Simulation summary

According to DFT-LDA, VMn2Si (Fm-3m) (remark: doubtful) has a unit cell volume (Z = 4) of 171.9 Å³.

According to DFT (PBEsol), orthorhombic Mg5S2Se3 (No. 44) has a unit cell volume of 493.0 Å³, a number of formula units Z of 2 and a volume per atom of 24.65 Å³.

At the DFT (r2SCAN) level, Cd3HgS3Se (Pm) shows a unit cell volume (8 atoms) of 211.1 Å³ and a volume per atom of 26.38 Å³.

At the DFT (r2SCAN) level, monoclinic HfGe3O8 (No. 12) shows a unit cell volume of 242.3 Å³ and a number of atoms in the cell of 24.

According to EAM (force field), Ni2Cu3 (C2/m) has a unit cell volume (10 atoms) of 114.6 Å³.

At the DFT (r2SCAN) level, SrCdTi2N4 (P4mm) shows a unit cell volume of 110.6 Å³, a number of formula units Z of 1 and a volume per atom of 13.83 Å³.

According to hybrid DFT (HSE06), tetragonal MgZn3Se4 (No. 121) has a unit cell volume of 383.0 Å³ and a number of formula units Z of 2.

According to DFT-LDA, hexagonal TiGe (No. 194) has a unit cell volume (4 atoms) of 80.81 Å³.

At the DFT (r2SCAN) level, rhombohedral Sr2BaAsPO8 (No. 160) shows a unit cell volume (hexagonal axes) of 543.7 Å³, a number of atoms in the cell of 39 and a volume per atom of 13.94 Å³.

According to DFT (PBEsol), orthorhombic InGa3NP2As (No. 25) has a unit cell volume of 154.8 Å³ and a number of atoms in the cell of 8.

At the revPBE level, tetragonal Bi2TiAlO6 (No. 123) shows a unit cell volume of 120.3 Å³ and a number of atoms in the cell of 10.

At the PET-OMat-S (machine-learned potential) level, zinc-blende GaAs (F-43m) shows a unit cell volume (Z = 4) of 190.6 Å³.

According to DFT (r2SCAN), tetragonal LiCuAl2Te4 (No. 82) has a unit cell volume (Z = 2) of 456.6 Å³.

At the DFT-LDA level, orthorhombic Co4AgFe (No. 25) shows a unit cell volume (Z = 1) of 67.52 Å³ and a volume per atom of 11.25 Å³.

At the MACE-MPA-0 (machine-learned potential) level, Ti2Mo2Ru (I4/mmm) shows a unit cell volume of 154.9 Å³ and a number of formula units Z of 2.

According to r2SCAN+U, Ca3Fe2Zr2SiO12 (I41/acd) has a unit cell volume of 2013 Å³, a number of atoms in the cell of 160 and a volume per atom of 12.58 Å³.